Computed values

Crystal	Symmetry	Method	ΔH_f [eV per atom]
Fe18O27·2H2O	C2	r²SCAN+U+rVV10	-1.60
Al5P2AsSb2	R3m	r2SCAN	-0.46
KCdBiBr6	P312	WC	-1.31
Cu5Ge	R32	HSE06	-0.03